Computed values

tetragonal Ge3Si2C (I-4m2, no. 119), biaxially strained by +0.5% in the (001) plane | GFN1-xTB (tight binding) | calculated band gap: 0.00 eV
Hg3CdSeTe3 (Pmm2) | DFT-HSE06 | calculated band gap: 0.19 eV
KAgO2 (Cmcm) | DFT-r2SCAN | calculated band gap: 1.31 eV
orthorhombic Sc-Zr-Zn compound ScZr2Zn (Immm, no. 71) | DFT-r2SCAN | calculated band gap: 0.00 eV
triclinic C7H14CdN2O11P2 (P-1, no. 2) | DFT-HSE06 | calculated band gap: 3.75 eV
triclinic PdSi3As2 (P1, no. 1) | DFT-HSE06 | calculated band gap: 0.10 eV
Ru5Al2 (R-3m), on the lattice of Fe5Al2 | DFT (LDA) | calculated band gap: 0.00 eV
orthorhombic BaRb4Si3O9 (Ama2, no. 40) | DFT-HSE06 | calculated band gap: 5.88 eV
triclinic Mn4MgSi8O22 (P1, no. 1) | r2SCAN+U | calculated band gap: 0.80 eV
monoclinic InSbS4 (P2/m, no. 10), uniaxial strain ε = -1.5% along [010] | optPBE-vdW | calculated band gap: 0.16 eV
tetragonal Ni-Pt-Ga-Al compound NiPt5GaAl (P4/mmm, no. 123) | DFT-r2SCAN | calculated band gap: 0.00 eV
Cs2AgLuF6 (Fm-3m) | DFT-HSE06 | calculated band gap: 5.28 eV